{"formula": "Li2MgGeSe4(010)", "sg": "Pmn2_1", "case": "against: water", "xc": "HSE06, as a correction to r2SCAN+rVV10", "surface ionization energy (HSE06) [eV]": 6.25, "surface EA (HSE06) [eV]": 3.40}
{"formula": "Nb3V5O20(110)", "sg": "P4", "xc": "HSE06, as a correction to r2SCAN", "remark": "a learned potential puts a cut that couldn't be used 0.47 J/m² lower", "surface ionization energy (HSE06) [eV]": 8.88, "surface EA (HSE06) [eV]": 5.91}
{"formula": "AgIn3Sb2Te2(114)", "sg": "P-4m2", "xc": "HSE06, as a correction to r2SCAN+rVV10", "surface ionization energy (HSE06) [eV]": 4.98, "surface EA (HSE06) [eV]": 4.37}
{"formula": "ErInO3(11-20)", "sg": "P6_3cm", "xc": "HSE06, as a correction to r2SCAN+rVV10", "remark": "4f levels left out", "surface ionization energy (HSE06) [eV]": 6.66, "surface EA (HSE06) [eV]": 3.15}
{"formula": "Tl2Nb4O11(10-1)", "sg": "C2/c", "xc": "HSE06, as a correction to r2SCAN+rVV10", "remark": "a learned potential puts a cut that couldn't be used 0.08 J/m² lower", "surface ionization energy (HSE06) [eV]": 6.45, "surface EA (HSE06) [eV]": 3.99}